When Zn2NBr (Pna21) is calculated with r2SCAN, the largest ωLO among the polar modes is 756 cm⁻¹.
We ran r2SCAN and r2SCAN+rVV10 on Rb2P2S6 (Immm) and found that its largest ωLO among the polar modes is 693 cm⁻¹.
When BaPtF6 (R-3) is calculated with r2SCAN, the largest ωLO among the polar modes is 613 cm⁻¹.
When Pb4Cu(SO4)2(OH)6 (P-1) is calculated with r2SCAN and HSE06, the largest ωLO among the polar modes is 3727 cm⁻¹.
When Na5MnO4 (Pmn21) is calculated with r2SCAN+U and HSE06, the largest ωLO among the polar modes is 634 cm⁻¹.
We ran r2SCAN+U and HSE06 on MnSO3 (P21/c) and found that its largest ωLO among the polar modes is 992 cm⁻¹.
When SrCu2SiS4 (I-42m) is calculated with r2SCAN, the largest ωLO among the polar modes is 552 cm⁻¹.
When Sc2(TeO3)3 (P21/c) is calculated with r2SCAN, the largest ωLO among the polar modes is 836 cm⁻¹.
We ran r2SCAN on Rb4Mg3H10 (Cmce) and found that its largest ωLO among the polar modes is 1392 cm⁻¹.
We ran r2SCAN on Ho3CuSnS7 (P63) and found that its largest ωLO among the polar modes is 399 cm⁻¹.
When SrZrSi3O9 (P-6c2) is calculated with r2SCAN, the largest ωLO among the polar modes is 1123 cm⁻¹.
When monoclinic AlNbO4 is calculated with r2SCAN, the largest ωLO among the polar modes is 1041 cm⁻¹.
We ran r2SCAN and r2SCAN+rVV10 on C5H10ErNO8 (P21) and found that its largest ωLO among the polar modes is 3268 cm⁻¹.
We ran r2SCAN on BaReH9 (P63/mmc) and found that its largest ωLO among the polar modes is 2095 cm⁻¹.
When TmTaO4 (P2/c) is calculated with r2SCAN, the largest ωLO among the polar modes is 834 cm⁻¹.
We ran r2SCAN on In2Zr3OF12 (R-3m) and found that its largest ωLO among the polar modes is 674 cm⁻¹.
When Y2S3 (Pnma) is calculated with r2SCAN, the largest ωLO among the polar modes is 342 cm⁻¹.
When MnInO3 (P63/mmc) is calculated with r2SCAN+U and PBEsol+U, the largest ωLO among the polar modes is 677 cm⁻¹.
We ran r2SCAN on NdCuOTe (P4/nmm) and found that its largest ωLO among the polar modes is 523 cm⁻¹.
We ran r2SCAN+U+rVV10 and HSE06 on NiCo5O12 (P-1) and found that its largest ωLO among the polar modes is 730 cm⁻¹.
When CrVO4-type InPO4 (Cmcm) is calculated with r2SCAN, the largest ωLO among the polar modes is 1202 cm⁻¹.
We ran r2SCAN on Pb3AlF9·H2O (P-1) and found that its largest ωLO among the polar modes is 3510 cm⁻¹.
When RbNdSe2 (R-3m) is calculated with r2SCAN and r2SCAN+rVV10, the largest ωLO among the polar modes is 199 cm⁻¹.
When CsLuS2 (R-3m) is calculated with r2SCAN and r2SCAN+rVV10, the largest ωLO among the polar modes is 297 cm⁻¹.
When NZP-type RbZr2(AsO4)3 is calculated with r2SCAN, the largest ωLO among the polar modes is 1009 cm⁻¹.
When K4Al3Si3O12Cl (P-43n) is calculated with r2SCAN, the largest ωLO among the polar modes is 1086 cm⁻¹.
We ran r2SCAN and r2SCAN+rVV10 on CsSmS2 (R-3m) and found that its largest ωLO among the polar modes is 287 cm⁻¹.